Calculated properties

tetragonal BiBaBr in P4/nmm was studied in r2SCAN, harmonic, where its lowest zone-center optical phonon frequency from r2SCAN (imaginary modes shown as negative) equals -69 1/cm, its ω$_{max}$(Γ) (r2SCAN, no LO-TO splitting) equals 110 1/cm, its DFT (r2SCAN) frequency of the lowest-lying period-doubling lattice mode (imaginary taken as negative) equals -69 1/cm, its r2SCAN most negative phonon frequency (0 if no imaginary modes) equals -69 1/cm and its phonon cutoff frequency from r2SCAN equals 122 1/cm. the CsCl-type PdLu (211) surface in Pm$\bar{3}$m was studied in GGA-PBE, where its surface energy σ equals 1.20 J/m2.